First-principles data

Compound & Space group & System & Method & Remark & Result \\
\hline
tetragonal mercury beryllium telluride HgBeTe₂ & I4̄2d & - & r²SCAN+rVV10 and r²SCAN & - & vibrational frequency with the highest IR intensity 435 1/cm; absolute infrared intensity of the most intense band 565 km/mol; combined IR intensity of all vibrational modes 1088 km/mol; highest infrared-active longitudinal optical mode frequency 450 1/cm \\
C10CdMn2O10 & P-1 & - & vdW-DF-C09 & - & reciprocal of the direction-averaged inverse hole effective mass 3.040 mₑ \\
triclinic C₂₀H₁₆Cl₂N₂O₄Zn₂ & P1̄ & - & r²SCAN+rVV10 shifted to the HSE06 gap & - & zero-frequency electronic refractive index 1.78; high-frequency dielectric constant ε_∞ 3.16; real refractive index (589 nm) 1.82; double refraction at long wavelengths 0.324; birefringence Δn at 589 nm 0.369; Abbe number 23 \\
Bi2IrO6 & Pc & - & r2SCAN & - & Bi RMS displacement per axis at 0 K 0.032 angstrom; Ir RMS displacement per axis at 0 K 0.026 angstrom; O RMS displacement per axis at 0 K 0.059 angstrom \\
monoclinic La₄Bi₂N₂Se & C2/m & - & r²SCAN+rVV10 & metallic, and in good metals electrons carry most of the heat & bulk modulus divided by modulus of rigidity 1.87; P-wave velocity V_P 3.13 km s⁻¹; S-wave velocity V_S 1.75 km s⁻¹; average acoustic velocity 1.95 km s⁻¹; θ_D 188 K; κ_L,min 0.39 W/m-K \\
In2TiF6 & C2/m & - & PET-MAD-S 1.6 (machine-learned potential) & - & minimum optical phonon frequency ω_min at the Γ point (imaginary modes negative) 20.73 1/cm \\
orthorhombic scandium aluminum carbide Sc₃AlC₃ & Pmma & - & r2SCAN & - & worst-axis ρ_0λ 37.8 ×10⁻¹⁶ Ω m² \\
cubic zirconium iron phosphide ZrFe₄P₁₂ & Im3̄ & - & r2SCAN & - & Im ε_inter at ħω = 0.5 eV 0.39; Im ε_inter at ħω = 0.75 eV 3.1; Im ε_inter at ħω = 1 eV 28; Im ε_inter at ħω = 1.25 eV 22; Im ε_inter at ħω = 1.5 eV 14; Im ε_inter at ħω = 2 eV 16 \\
orthorhombic magnesium gallium fluoride MgGaF₅ & C222₁ & absolute temperature 300 K & r2SCAN & - & 50% quantile of the κ_L-weighted phonon frequency distribution for a 100 nm grain size 78 1/cm; 90% quantile of the κ_L-weighted phonon frequency distribution for a 100 nm grain size 244 1/cm \\
Y8SiP3Se4 & R-3m & - & r2SCAN & - & spectral width of the indefinite-permittivity range 0.00 eV; average imaginary part of the interband relative permittivity (800–2500 nm) 1.5 \\
cubic calcium lanthanum antimonide CaLa₃Sb₄ & Pm3̄m & - & r²SCAN+rVV10 & - & bulk modulus B_0 52 GPa \\
P4/mmm TiAl(001) on a Pmn2₁ Cu₂MgSiSe₄(110) substrate & - & - & r²SCAN+rVV10 & this method failed a lab check: work of separation & work of separation W_sep 2.85 J/m2 \\
C6H14F4N2O2Zr & P-1 & - & HSE06 & - & calculated band gap 6.12 eV \\
rhombohedral lithium strontium ruthenium oxide LiSr₃RuO₆ & R3̄c & - & r2SCAN & - & 4d-projected electron count per Ru site in the occupied bands 5.6; centre of gravity of the occupied Ru 4d states with respect to the top of the valence band -3.98 eV; 2p-projected electron count per O site in the occupied bands 5.1; centre of gravity of the occupied O 2p states with respect to the top of the valence band -2.18 eV \\
tetragonal lanthanum copper oxide La₄Cu₂O & I4/mmm & - & r2SCAN & - & V/N 25.6 A^3/atom \\
orthorhombic TaCoAl intermetallic & Imma & - & LDA & doubtful: it includes the strain energy of another functional's geometry & heat of formation -0.41 eV/atom \\
orthorhombic CaNiAl intermetallic & Pnma & - & r2SCAN & - & N(E_F) 0.50 per eV per atom \\
Ag2GeO3 & P212121 & - & r2SCAN & - & mean on-site force constant Φ_ii of Ag 88 N/m; mean on-site force constant Φ_ii of Ge 541 N/m; mean on-site force constant Φ_ii of O 231 N/m \\
orthorhombic Fe₂Zn intermetallic & Cmcm & - & r2SCAN & - & mean Fe Bader volume 12.1 Å³; mean Zn Bader volume 12.2 Å³ \\
tetragonal Mg₂Zr₂Al intermetallic & I4/mmm & - & PBEsol & without LO-TO splitting & highest phonon wavenumber at q = 0 (without LO–TO splitting) 315 1/cm \\
monoclinic Hf₂GePtS₈ & C2/m & lattice parameters set to Hf₂SnPtS₈ values & LC-ωPBE & - & calculated minimum direct energy gap 5.707 eV \\
orthorhombic SrLaAgTe₂S & Cmcm & hole transport & HSE06+SOC & - & highest power factor normalised by the relaxation time at 300 K 5.6 ×10¹⁰ W/(m K² s); highest power factor normalised by the relaxation time at 600 K 15 ×10¹⁰ W/(m K² s); highest power factor normalised by the relaxation time at 900 K 26 ×10¹⁰ W/(m K² s) \\
hexagonal Sc₇B₁₀S₂ & P6̄m2 & - & r2SCAN & - & G-modulus 162 GPa; Young's modulus 370 GPa \\
C9H6Br3N & P-1 & - & r²SCAN+rVV10 shifted to the HSE06 gap & - & zero-frequency electronic refractive index 1.90; high-frequency dielectric constant ε_∞ 3.60; real refractive index (589 nm) 1.96; double refraction at long wavelengths 0.502; birefringence Δn at 589 nm 0.581; Abbe number 18 \\
tetragonal La₅Co₂Ga intermetallic & I4/mcm & - & r2SCAN & - & mean La Bader volume 26.5 Å³; mean Co Bader volume 24.1 Å³; mean Ga Bader volume 33.3 Å³ \\
hexagonal Zr₅AgSn₃ intermetallic & P6₃/mcm & (0001) slab, top layer a half-occupied layer of Zr₂Ag, then Zr₃Sn₃ & r2SCAN & - & mean in-plane tensile surface stress 1.4 N/m \\
Gd2ZnPo2O6(SO4)2 & P-1 & - & r²SCAN shifted to the HSE06 gap & - & zero-frequency electronic refractive index 1.87; high-frequency dielectric constant ε_∞ 3.49; real refractive index (589 nm) 1.90; double refraction at long wavelengths 0.082; birefringence Δn at 589 nm 0.092; Abbe number 44 \\
rhombohedral ordered In₀.₈Ga₀.₂As₀.₆Sb₀.₄ & R3m & - & PBEsol & - & heat of formation -0.11 eV/atom \\
K2S & Fm-3m & - & r²SCAN+rVV10 & - & valence-band separation E_v1 − E_v2 0.00 eV \\
orthorhombic ordered Hf₀.₂₅Ti₀.₇₅N & Cmmm & - & the RPA on formation and cohesion (on r²SCAN's orbitals) & from hcp Ti & formation energy from exact exchange plus RPA correlation (EXX+RPA) -1.76 eV/atom \\
CoNiRhPt & I-4m2 & - & r2SCAN & metallic, and in good metals electrons carry most of the heat & bulk modulus divided by modulus of rigidity 2.14; P-wave velocity V_P 5.29 km s⁻¹; S-wave velocity V_S 2.84 km s⁻¹; average acoustic velocity 3.17 km s⁻¹; θ_D 402 K; κ_L,min 1.1 W/m-K \\
hexagonal Hf₆CrGa₂ intermetallic & P6̄2m & - & r²SCAN+SOC & - & Cr orbital magnetic moment (spin quantization axis along [210]) -0.090 μ_B; orbital magnetic moment of chromium with spins along the b axis -0.091 μ_B \\